crystal	space group	system	method	mean binding energy of lithium in the interstices [eV atom⁻¹]	average open-circuit voltage (OCV) for Li insertion [V]	volume expansion upon Li insertion [%]	lithium uptake in atoms per formula unit	energy above the convex hull of competing phases when fully loaded with lithium [meV per atom]
triclinic F9V2	#1	element: Li	r2SCAN	4.87	4.87	2.3	1	-5
CuFeCl6	R3	element: Li	r2SCAN+rVV10	4.18	4.18	5.0	1	11
orthorhombic Cr5O12	#60	element: Li	r2SCAN+U	3.26	3.26	1.9	2	88